Pr2NdPmN4 in P2/m by r2SCAN meta-GGA -> effective mass of electrons 0.12 m₀
K2GaH5 in P4/mmm by N12 -> effective mass of electrons 0.42 m₀
Sn6GeF16 in C2/c by r2SCAN+rVV10 -> effective mass of electrons 1.30 m₀
C10H10BrF6N2P in P21/c by r2SCAN+rVV10 -> effective mass of electrons 2.00 m₀
KZr(HPO4)(PO4) in P2/c by r2SCAN meta-GGA -> effective mass of electrons 2.20 m₀
W2SeTe3 in P2/m by rVV10 -> effective mass of electrons 0.49 m₀
PbCdCl4 in C2/m by r2SCAN+rVV10 -> effective mass of electrons 0.70 m₀
CaAg2(CO3)2 in R-3 by r2SCAN meta-GGA -> effective mass of electrons 0.59 m₀